{"compound": "CsK3V4N8", "space_group": "#115", "method": "HSE06", "unit-cell volume [Å³]": 275.6, "number of formula units Z": 1}
{"compound": "hexagonal close-packed Re", "method": "PET-OMat-S (machine-learned potential)", "unit-cell volume (2 atoms) [Å³]": 30.08}
{"compound": "HfCoSi", "space_group": "Pnma", "method": "MACE-MPA-0 (machine-learned potential)", "volume of the unit cell (12 atoms) [Å³]": 174.2}
{"compound": "rhombohedral perovskite BiAlO3", "method": "PET-OMAD-S (machine-learned potential)", "unit cell volume (hexagonal axes) [Å³]": 330.5, "number of atoms in the cell": 30}
{"compound": "MoN2", "space_group": "P6422", "method": "MACE-MPA-0 (machine-learned potential)", "volume of the unit cell [Å³]": 192.7, "number of formula units Z": 3, "volume per atom [Å³]": 21.41}
{"compound": "Mn2Ni4MgGa", "space_group": "#166", "method": "PBEsol", "volume of the conventional unit cell (hexagonal axes) [Å³]": 288.7, "number of formula units Z": 3, "volume per atom [Å³]": 12.03}
{"compound": "CuNiF4", "space_group": "P21/c", "method": "r²SCAN", "cell volume V [Å³]": 123.0, "number of formula units Z": 2}
{"compound": "BiFeO3", "space_group": "#9", "method": "r²SCAN", "volume of the conventional unit cell [Å³]": 269.8, "number of atoms in the cell": 20}
{"compound": "Co2AgSn4", "space_group": "#166", "method": "PET-OMat-S (machine-learned potential)", "cell volume (hexagonal axes, Z = 3) [Å³]": 424.0, "volume per atom [Å³]": 20.19}
{"compound": "PdSb2", "space_group": "#58", "method": "vdW-DF3-opt2", "volume of the conventional unit cell (Z = 2) [Å³]": 144.5}
{"compound": "rock-salt SnS", "space_group": "#225", "method": "HSE06", "volume of the conventional unit cell [Å³]": 194.6, "number of formula units Z": 4}
{"compound": "NaFe2S3", "space_group": "#11", "method": "r²SCAN", "volume of the conventional unit cell (Z = 2) [Å³]": 269.9}
{"compound": "CoP", "space_group": "#225", "method": "LDA", "volume of the unit cell (Z = 4) [Å³]": 93.29}
{"compound": "Ba2Ag5BiSe2S4", "space_group": "#12", "method": "PET-MAD-S 1.6+D3(BJ) (machine-learned potential)", "cell volume V [Å³]": 673.0, "number of atoms in the cell": 28, "volume per atom [Å³]": 24.03}
{"compound": "CrWPt10", "space_group": "#139", "method": "PBEsol", "conventional cell volume (Z = 2) [Å³]": 354.1}
{"compound": "TiNiAu", "space_group": "I4mm", "method": "r²SCAN", "cell volume V [Å³]": 86.70, "number of atoms in the cell": 6, "volume per atom [Å³]": 14.45}
{"compound": "chalcopyrite MgSiSb2", "method": "PBEsol", "unit cell volume (16 atoms) [Å³]": 477.7}
{"compound": "ordered Ga0.5Al0.5N", "space_group": "#129", "method": "r²SCAN", "unit-cell volume [Å³]": 70.71, "number of atoms in the cell": 8}
{"compound": "baddeleyite-type NbNO", "space_group": "#14", "method": "SevenNet-l3i5 (machine-learned potential)", "cell volume V (12 atoms) [Å³]": 133.3}
{"compound": "Sr2NdCu2NbO8", "space_group": "#140", "method": "r2SCAN+U", "volume of the unit cell [Å³]": 709.0, "number of formula units Z": 4}
{"compound": "MnTi3V8O28", "space_group": "#148", "method": "r²SCAN", "volume of the unit cell (hexagonal axes, 120 atoms) [Å³]": 1847}
{"compound": "AgSb2Au", "space_group": "#65", "method": "PBE", "cell volume V (Z = 2) [Å³]": 190.0}
{"compound": "LiZr2S4", "space_group": "#227", "method": "r2SCAN+rVV10", "unit cell volume [Å³]": 1176, "number of formula units Z": 8}
{"compound": "LaInSi2", "space_group": "P-3m1", "method": "optPBE-vdW", "volume of the conventional unit cell [Å³]": 194.2, "number of atoms in the cell": 8, "volume per atom [Å³]": 24.28}